ordered Zn₀.₂₅Cd₀.₇₅O (Pm3̄m) / DFT-PBEsol / mass per unit volume: 7.836 g/cm^3 / average nearest-neighbor distance ⟨dNN⟩: 2.312 angstrom / unit-cell parameter a: 4.624 angstrom / average distance d_avg from Cd to the 6 nearest atoms: 2.312 angstrom / average distance d_avg from Zn to the 6 nearest atoms: 2.312 angstrom
HfTiNBr₂ (P3m1) / DFT-r2SCAN / mass per unit volume: 7.10 g/cm^3 / ΔE vs. competing phases: 114 meV atom⁻¹ / cohesive energy of the solid: 5.22 eV/atom / electronic DOS g(EF): 0.34 per eV per atom
Sr₂Bi₂Ti₂OF₂ (I4/mmm) / DFT-r2SCAN / mass per unit volume: 6.72 g/cm^3 / ΔE vs. competing phases: -24 meV atom⁻¹ / cohesive energy of the solid: 4.82 eV/atom / electronic DOS g(EF): 0.06 per eV per atom
ThUAs₂ (P4/mmm) / DFT-r2SCAN / mass per unit volume: 9.60 g/cm^3 / ΔE vs. competing phases: 14 meV atom⁻¹ / cohesive energy of the solid: 5.68 eV/atom / electronic DOS g(EF): 0.58 per eV per atom
Ca₃LaFe₄O₁₂ (Cm) / DFT-r2SCAN / mass per unit volume: 5.10 g/cm^3 / ΔE vs. competing phases: -2 meV atom⁻¹ / cohesive energy of the solid: 5.55 eV/atom / electronic DOS g(EF): 0.09 per eV per atom
PCl₃ (P1̄) / r2SCAN+D4 / mass per unit volume: 2.02 g/cm^3
LiBS₂ (Pna2₁) / DFT-r2SCAN / mass per unit volume: 2.28 g/cm^3 / ΔE vs. competing phases: 21 meV atom⁻¹ / cohesive energy of the solid: 4.32 eV/atom
RbCo₂TeO₆ (Ama2) / r2SCAN+rVV10 / mass per unit volume: 4.67 g/cm^3 / cohesive energy of the solid: 4.44 eV/atom
Li₂PdAs (Fm3̄m) / DFT-r2SCAN / mass per unit volume: 5.96 g/cm^3 / cohesive energy of the solid: 3.06 eV/atom / electronic DOS g(EF): 0.314 per eV per atom
La₃Cd (Pm3̄m), without spin polarization / DFT-r2SCAN / mass per unit volume: 6.75 g/cm^3 / cohesive energy of the solid: 3.37 eV/atom / electronic DOS g(EF): 1.172 per eV per atom
Li₅Mn₄O₁₀ (P1) / r2SCAN+U / mass per unit volume: 4.11 g/cm^3 / ΔE vs. competing phases: 47 meV atom⁻¹
Cu2S (P42/mnm) / r2SCAN+rVV10 / mass per unit volume: 6.02 g/cm^3 / cohesive energy of the solid: 3.97 eV/atom / electronic DOS g(EF): 0.057 per eV per atom [lab value: Cu2S (chalcocite, orthorhombic): density = 5.6 g/cm³; Cu2S (phase not stated): cohesive energy = 3.55 eV per atom (heats of formation)]
NiBr₂ (R3̄m) / DFT-PBE / mass per unit volume: 4.36 g/cm^3 / ΔE vs. competing phases: -143 meV atom⁻¹ / cohesive energy of the solid: 2.90 eV/atom [lab value: density = 5.1 g/cm³, cohesive energy = 2.97 eV per atom]
LaRhGe2 (Cmcm) / DFT-r2SCAN / mass per unit volume: 7.77 g/cm^3 / ΔE vs. competing phases: -13 meV atom⁻¹ / cohesive energy of the solid: 5.21 eV/atom / electronic DOS g(EF): 0.44 per eV per atom
Ba2Cd3Al (Cm) / r2SCAN+rVV10 / mass per unit volume: 5.84 g/cm^3 / cohesive energy of the solid: 2.37 eV/atom / electronic DOS g(EF): 0.587 per eV per atom
LiCa₂AlC₂ (Ibam) / r2SCAN+rVV10 / mass per unit volume: 2.80 g/cm^3 / cohesive energy of the solid: 4.23 eV/atom
Cs₂RbAlAs₂ (Ibam) / r2SCAN+rVV10 / mass per unit volume: 4.15 g/cm^3 / ΔE vs. competing phases: 1 meV atom⁻¹ / cohesive energy of the solid: 2.72 eV/atom
CoCrO₂(OH)₂ (Fdd2) / r2SCAN+U / mass per unit volume: 4.98 g/cm^3 / ΔE vs. competing phases: 24 meV atom⁻¹
IrIBr2 (C2/m) / r2SCAN+rVV10 / mass per unit volume: 7.02 g/cm^3 / ΔE vs. competing phases: 2 meV atom⁻¹ / cohesive energy of the solid: 3.33 eV/atom
collapsed tetragonal CaFe₂As₂, without spin polarization / DFT-r2SCAN / mass per unit volume: 6.19 g/cm^3 / cohesive energy of the solid: 3.82 eV/atom / electronic DOS g(EF): 0.40 per eV per atom
Cs₃Ta₂Te₆ (Amm2) / DFT-r2SCAN / mass per unit volume: 5.22 g/cm^3 / cohesive energy of the solid: 3.72 eV/atom / electronic DOS g(EF): 0.139 per eV per atom
BaYbSn (Pnma) / DFT-PBE / mass per unit volume: 6.30 g/cm^3 / ΔE vs. competing phases: -22 meV atom⁻¹ / cohesive energy of the solid: 2.89 eV/atom / electronic DOS g(EF): 0.26 per eV per atom
CaLaH₅ (R3m) / DFT-PBEsol / mass per unit volume: 3.73 g/cm^3
La₂CoGaO₆ (R3̄) / DFT-r2SCAN / mass per unit volume: 7.35 g/cm^3 / cohesive energy of the solid: 6.01 eV/atom